We ran DFT-r2SCAN on LuAlCO [R-3m] and found that its unit cell volume (hexagonal axes, Z = 6) is 304.6 Å³ and its volume per atom is 12.69 Å³. We ran DFT-r2SCAN on Ir4PdNi [Amm2] and found that its unit cell volume (Z = 2) is 166.6 Å³. We ran PET-OMat-S (machine-learned potential) on Mg4GaPb [P4/mmm] and found that its unit cell volume (Z = 1) is 150.9 Å³. When Ru2Rh [I4/mmm] is calculated with HISS, the unit cell volume (6 atoms) is 78.90 Å³. When LiAuF4 [C2/m] is calculated with DFT-r2SCAN, the unit cell volume is 155.5 Å³ and the number of atoms in the cell is 12. We ran r2SCAN+SOC on SnGe5Si2 [Amm2] and found that its unit cell volume (16 atoms) is 376.2 Å³. We ran DFT-PBE on Cs6O2ICl [P-6m2] and found that its unit cell volume is 411.9 Å³ and its number of formula units Z is 1. When BaMgRhSi [P4/nmm] is calculated with DFT-r2SCAN, the unit cell volume is 219.2 Å³, the number of atoms in the cell is 8 and the volume per atom is 27.40 Å³. When MgHgGe2As4 [I-4] is calculated with PET-OMat-S (machine-learned potential), the unit cell volume is 416.7 Å³ and the number of formula units Z is 2. We ran DFT-r2SCAN on MnNi5 [Cmmm] and found that its unit cell volume (12 atoms) is 131.8 Å³ and its volume per atom is 10.98 Å³. When Hf5Ti5Si6 [Amm2] is calculated with DFT-r2SCAN, the unit cell volume is 533.8 Å³ and the number of formula units Z is 2. When Li3MgHf12N16 [C2/m] is calculated with DFT-r2SCAN, the unit cell volume (128 atoms) is 1426 Å³ and the volume per atom is 11.14 Å³. We ran DFT-r2SCAN on BeMg3SeTe3 [Amm2] and found that its unit cell volume (Z = 2) is 462.7 Å³. When MgCdPb2As4 [I-4] is calculated with DFT-PBEsol, the unit cell volume is 467.6 Å³ and the number of formula units Z is 2. We ran DFT-r2SCAN on Rb2Zn3BeF12 [R-3m] and found that its unit cell volume (hexagonal axes) is 735.5 Å³ and its number of formula units Z is 3. When InAlSbAs [P3m1] is calculated with DFT-HSE06, the unit cell volume (4 atoms) is 115.3 Å³ and the volume per atom is 28.83 Å³. When SOCl2 [P21/c] is calculated with r2SCAN+D4, the unit cell volume is 402.7 Å³ and the number of formula units Z is 4. When CaGa2As2O7 [R32] is calculated with DFT-HSE06, the unit cell volume (hexagonal axes) is 552.7 Å³ and the number of atoms in the cell is 36. We ran DFT-r2SCAN on TbBi2O4Br [P4/mmm] and found that its unit cell volume (Z = 1) is 139.9 Å³ and its volume per atom is 17.49 Å³. We ran SevenNet-0 (machine-learned potential) on ZrGe2O6 [C222] and found that its unit cell volume (18 atoms) is 357.8 Å³. When YCI [C2/m] is calculated with r2SCAN+rVV10, the unit cell volume (Z = 4) is 294.6 Å³. We ran r2SCAN+D3(BJ)-ATM on CsNaMgO2 [C2/c] and found that its unit cell volume (20 atoms) is 330.2 Å³ and its volume per atom is 16.51 Å³. We ran r2SCAN+rVV10 on AlSb2Te [P4/mmm] and found that its unit cell volume (Z = 1) is 108.6 Å³ and its volume per atom is 27.15 Å³. When LuMn2Si2 [I4/mmm] is calculated with DFT-r2SCAN, the unit cell volume (Z = 2) is 152.0 Å³ and the volume per atom is 15.20 Å³.